First-principles data

We ran AM05 on L10 PtNi [P4/mmm] and found that its magnetic moment is 1.03 μB/formula unit.
We ran r2SCAN on Pd3KSi2 [Imma] and found that its magnetic moment is 0.00 μB/formula unit.
When Ti4BaO6 [P4/mmm] is calculated with r2SCAN+U, the magnetic moment is 0.00 μB/formula unit.
We ran r2SCAN+U on NaCa2Mn2As3O12 [I41/acd] (remark: the magnetic order is undecided) and found that its magnetic moment is 0.00 μB/formula unit.
We ran r2SCAN on MnNiO3 [P-1] and found that its magnetic moment is 1.0 μB/formula unit.
We ran r2SCAN on TiRb2SiO5 [C2/m] and found that its magnetic moment is 0.00 μB/formula unit.
We ran r2SCANh on Fe2Ba2O5 [C2] and found that its magnetic moment is 0.00 μB/formula unit.
When LiZrRuGe [F-43m] is calculated with r2SCAN, the magnetic moment is 0.00 μB/formula unit.
We ran r2SCAN on ZrTaCr2C4 [P2/m] (remark: not the ground state) and found that its magnetic moment is 4.41 μB/formula unit.
When IrSr2O4 [P4/mmm] is calculated with PBEsol, the magnetic moment is 0.00 μB/formula unit.
When ZrGeSi [Cmcm] is calculated with r2SCAN, the magnetic moment is 0.00 μB/formula unit.
We ran HSE06 on Sn2AgAuCo [P3m1] (remark: another spin order may be lower) and found that its magnetic moment is 1.11 μB/formula unit.
When Ti7Hf3GdPO24 [P1] is calculated with r2SCAN (remark: the magnetic order is undecided), the magnetic moment is 7.00 μB/formula unit.
We ran r2SCAN+rVV10 on ZnLa6Sb2 [P-62m] and found that its magnetic moment is 5.66 μB/formula unit.
We ran r2SCAN on Pr4Ru3Rh12Hg9B8 [C2/m] (remark: 4f moments left out) and found that its magnetic moment is 0.00 μB/formula unit.
When Cu2AgCo [Pmm2] is calculated with r2SCAN+rVV10 (remark: another spin order may be lower), the magnetic moment is 1.68 μB/formula unit.
When InMnNi2 [Fm-3m] is calculated with r2SCAN, the magnetic moment is 4.8 μB/formula unit.
When RuMnBr6 [C2/m] is calculated with HSEsol (remark: another spin order may be lower), the magnetic moment is 6.99 μB/formula unit.
When TaLaON2 [P1] is calculated with r2SCAN, the magnetic moment is 0.00 μB/formula unit.
When Fr2GeH6 [Fm-3m] is calculated with r2SCANh, the magnetic moment is 0.00 μB/formula unit.
We ran r2SCAN on CuMoCa2 [Pmmn] and found that its magnetic moment is 0.00 μB/formula unit.
When Mn3Al2Hf [P4/mmm] is calculated with PBEsol+SOC (remark: another spin order may be lower), the magnetic moment is 7.30 μB/formula unit.
When Al4Ni3Mn [P4/mmm] is calculated with r2SCAN (remark: the magnetic order is undecided), the magnetic moment is 0.00 μB/formula unit.
When TiNaKO3 [C2/c] is calculated with r2SCAN+rVV10, the magnetic moment is 0.00 μB/formula unit.
We ran r2SCAN on Zr5Mn4Pd [P4/mmm] and found that its magnetic moment is 0.00 μB/formula unit.
When Al2CuTi [P4/mmm] is calculated with r2SCAN, the magnetic moment is 0.00 μB/formula unit.
We ran r2SCAN+rVV10 on In3Se2S2 [Cm] and found that its magnetic moment is 0.00 μB/formula unit.
We ran r2SCAN+rVV10 on SnZn3K2P4 [Cm] and found that its magnetic moment is 0.00 μB/formula unit.
We ran r2SCAN on EuGe2 [P6/mmm] (remark: another spin order may be lower) and found that its magnetic moment is 6.94 μB/formula unit.
We ran r2SCAN on TcSc2O5 [C2/m] and found that its magnetic moment is 2.0 μB/formula unit.
When InHf3N5 [P-1] is calculated with r2SCAN, the magnetic moment is 0.00 μB/formula unit.
We ran r2SCANh on V2HgP4O14 [P-1] and found that its magnetic moment is 4.00 μB/formula unit.